Simulation summary

Cu3MnPd12 (space group P4/mmm, tetragonal) was studied in DFT (r2SCAN), where its Mn 3d projected DOS at the Fermi level (states/eV per Mn atom) equals 0.15, its Pd 4d projected DOS at the Fermi level (states/eV per Pd atom) equals 1.04 and its Cu 3d projected DOS at the Fermi level (states/eV per Cu atom) equals 0.16. Mg2Rh3Zr3 (space group P6_3/mcm, hexagonal) was studied in DFT (r2SCAN) (remark: metallic, and in good metals electrons carry most of the heat), where its bulk/shear modulus ratio equals 3.52, its longitudinal wave velocity equals 4.92 km s⁻¹, its transverse sound velocity equals 2.23 km s⁻¹, its average acoustic velocity equals 2.52 km s⁻¹, its θ_Debye equals 285 K and its κL,min equals 0.76 W/mK. BiGe3Pt4Sr2 (space group P-4m2, tetragonal) was studied in DFT (r2SCAN), where its abs(CQ) for Bi equals 389 MHz and its highest ν_NQR(Bi) equals 64.8 MHz. Within DFT (r2SCAN), monazite-type lanthanum arsenate (space group P2_1/c, monoclinic) is found to have a distance to the convex hull of 0.0 meV atom⁻¹, an E_coh per atom of 5.64 eV per atom and a density of 5.53 g/cc. Within r2SCAN+rVV10, At2Ce2Sn (space group R-3m, rhombohedral) is found to have a Sn 5p electron count per atom (filled states) of 3.1, a VBM-referenced center of mass of the occupied Sn 5p partial DOS of -0.76 eV, an At 6p electron count per atom (filled states) of 5.2 and a VBM-referenced center of mass of the occupied At 6p partial DOS of -3.17 eV. Ga2Ti5N3 (space group R-3m) was studied in DFT (r2SCAN), where its imaginary dielectric function ε2 (interband only) at 0.5 eV equals 60, its imaginary dielectric function ε2 (interband only) at 0.75 eV equals 45, its imaginary dielectric function ε2 (interband only) at 1 eV equals 36, its imaginary dielectric function ε2 (interband only) at 1.25 eV equals 35, its imaginary dielectric function ε2 (interband only) at 1.5 eV equals 32 and its imaginary dielectric function ε2 (interband only) at 2 eV equals 22. Within DFT (r2SCAN), CoAu3Sn6 (space group P21/c) is found to have a Co 3d projected DOS at the Fermi level (states/eV per Co atom) of 0.89, an Au 5d projected DOS at the Fermi level (states/eV per Au atom) of 0.087, a Sn 5s projected DOS at the Fermi level (states/eV per Sn atom) of 0.070 and a Sn 5p projected DOS at the Fermi level (states/eV per Sn atom) of 0.36. Al4AuSr (space group Cmcm, orthorhombic) was studied in DFT (r2SCAN), where its Sr 4d projected DOS at the Fermi level (states/eV per Sr atom) equals 0.33, its Au 5d projected DOS at the Fermi level (states/eV per Au atom) equals 0.053 and its Al 3p projected DOS at the Fermi level (states/eV per Al atom) equals 0.22. Ti9O17 (space group P-1) (+2% biaxial strain in the (010) plane) was studied in HISS, where its calculated band gap equals 0.00 eV. Within DFT (r2SCAN), Sc5SbSe5 (space group C2/m) is found to have a Sc 3d projected DOS at the Fermi level (states/eV per Sc atom) of 0.71, a Sb 5s projected DOS at the Fermi level (states/eV per Sb atom) of 0.003, a Sb 5p projected DOS at the Fermi level (states/eV per Sb atom) of 0.077 and a Se 4p projected DOS at the Fermi level (states/eV per Se atom) of 0.051. Within r2SCAN+rVV10 with HSE06 band edges, Pb on the Tl site in thallium bismuth telluride (space group R-3m, rhombohedral) (remark: further charges may be stable) is found to have an E(+/0) - E_VBM of 0.67 eV and an E_CBM - E(+/0) of 0.00 eV. Within the study of adsorption in HSE06 (starting from r2SCAN's structures), Ir2WZn (001) (space group P4/mmm, tetragonal) (slab: large) is found to have a ΔE_ads(NH3) at the HSE06 level of -0.86 eV.